{"formula": "Nb3Ru4Zr", "sg": "Im-3m", "xc": "PBE", "unit-cell volume (16 atoms) [Å³]": 261.1, "volume per atom [Å³]": 16.32}
{"formula": "HfO6PbSc2", "sg": "R3", "xc": "SevenNet-0 (machine-learned potential)", "unit-cell volume (hexagonal axes) [Å³]": 400.3, "number of atoms in the cell": 30}
{"formula": "CrPd2Rh", "sg": "P4/mmm", "xc": "r²SCAN", "remark": "doubtful", "unit-cell volume [Å³]": 57.69, "number of atoms in the cell": 4}
{"formula": "MnPtSb", "sg": "F-43m", "xc": "PBE", "unit-cell volume [Å³]": 241.7, "number of atoms in the cell": 12, "volume per atom [Å³]": 20.14}
{"formula": "BaI6K2Sr", "sg": "R3", "xc": "PBEsol", "unit-cell volume (hexagonal axes, 30 atoms) [Å³]": 1454}
{"formula": "CoAlF6", "sg": "R-3", "xc": "PET-OMat-S (machine-learned potential)", "unit-cell volume (hexagonal axes, 24 atoms) [Å³]": 286.3}
{"formula": "Cd2SeTe", "sg": "P3m1", "xc": "Stillinger-Weber (force field)", "unit-cell volume [Å³]": 122.9, "number of formula units Z": 1}
{"formula": "MoS4Ti", "sg": "P-6m2", "xc": "GFN1-xTB (tight binding)", "remark": "doubtful: it relaxed to a cell whose proportions differ from the given one's by over 8%", "unit-cell volume [Å³]": 105.6, "number of formula units Z": 1}
{"formula": "Cr8Cu7MnO32", "sg": "P-1", "xc": "r2SCANh", "unit-cell volume (Z = 1) [Å³]": 562.6}
{"formula": "MgO4W", "sg": "C2/m", "xc": "r2SCAN+U", "unit-cell volume [Å³]": 304.6, "number of atoms in the cell": 24}
{"formula": "BC3Ga4Zr8", "sg": "R-3m", "xc": "r²SCAN", "unit-cell volume (hexagonal axes) [Å³]": 822.0, "number of formula units Z": 3}
{"formula": "AuGa2Ta", "sg": "P4/mmm", "xc": "MS2", "unit-cell volume [Å³]": 63.34, "number of atoms in the cell": 4}
{"formula": "Li9Al4", "sg": "P-1", "xc": "PBEsol", "unit-cell volume (Z = 1) [Å³]": 212.1}
{"formula": "BaMg2O8P2", "sg": "R-3", "xc": "r²SCAN", "unit-cell volume (hexagonal axes, 39 atoms) [Å³]": 471.2}
{"formula": "LaSi5", "sg": "C2/m", "xc": "r²SCAN", "unit-cell volume [Å³]": 503.3, "number of formula units Z": 4, "volume per atom [Å³]": 20.97}
{"formula": "F3In", "sg": "R-3c", "xc": "r2SCAN+U", "unit-cell volume (hexagonal axes, 24 atoms) [Å³]": 355.2, "volume per atom [Å³]": 14.80}
{"formula": "AgAu", "sg": "P-3m1", "xc": "MACE-MPA-0 (machine-learned potential)", "unit-cell volume (4 atoms) [Å³]": 71.95}
{"formula": "tetragonal Mo2N", "xc": "r2SCANh", "unit-cell volume (12 atoms) [Å³]": 142.1}
{"formula": "As5Nb2P3Ta2", "sg": "P1", "xc": "GAM", "unit-cell volume [Å³]": 202.2, "number of formula units Z": 1, "volume per atom [Å³]": 16.85}
{"formula": "AlAs4Ga2In", "sg": "Pm", "xc": "r²SCAN", "unit-cell volume [Å³]": 193.1, "number of atoms in the cell": 8}
{"formula": "FeNiO2", "sg": "P3m1", "xc": "PBE", "unit-cell volume (12 atoms) [Å³]": 115.7}
{"formula": "Ga3InP2Sb2", "sg": "Amm2", "xc": "SevenNet-0 (machine-learned potential)", "unit-cell volume [Å³]": 424.1, "number of formula units Z": 2, "volume per atom [Å³]": 26.51}
{"formula": "HfCr2SiC4", "sg": "P3m1", "xc": "HSE06", "unit-cell volume (8 atoms) [Å³]": 90.86}
{"formula": "BaO6RaSnZr", "sg": "F-43m", "xc": "LAK", "unit-cell volume (40 atoms) [Å³]": 601.6}
{"formula": "CCaInSr2", "sg": "P4/mmm", "xc": "HSE06", "unit-cell volume [Å³]": 154.3, "number of atoms in the cell": 5, "volume per atom [Å³]": 30.86}
{"formula": "Co3Ru", "sg": "C2/m", "xc": "PET-OMat-S (machine-learned potential)", "unit-cell volume (8 atoms) [Å³]": 93.07, "volume per atom [Å³]": 11.63}
{"formula": "spinel Cr2HgSe4", "xc": "r²SCAN", "unit-cell volume [Å³]": 1270, "number of formula units Z": 8}
{"formula": "MgO3Zn2", "sg": "F222", "xc": "AM05", "unit-cell volume (Z = 4) [Å³]": 287.2}
{"formula": "Ga2Ge2LiNaSe8", "sg": "P-4", "xc": "r2SCAN+rVV10", "unit-cell volume [Å³]": 366.4, "number of atoms in the cell": 14}
{"formula": "perovskite KCoF3", "sg": "Pm-3m", "xc": "r²SCAN", "unit-cell volume [Å³]": 66.50, "number of atoms in the cell": 5}
{"formula": "rhombohedral BaO3Ti", "xc": "PBEsol", "unit-cell volume (hexagonal axes, 15 atoms) [Å³]": 192.8, "volume per atom [Å³]": 12.86}
{"formula": "Ni2Se3", "sg": "R-3m", "xc": "r2SCAN+rVV10", "unit-cell volume (hexagonal axes) [Å³]": 253.0, "number of atoms in the cell": 15, "volume per atom [Å³]": 16.87}